{"compound": "Po2Bi2S", "system": "isolated sheet, two layers, parallel, Po over Po", "method": "PBEsol+D3", "bilayer binding energy [J m-2]": 0.320}
{"compound": "Mg2Ga2S5", "system": "sheet, two layers, parallel, S over a deeper S", "method": "r2SCAN+D4", "bilayer binding energy [J m-2]": 0.240}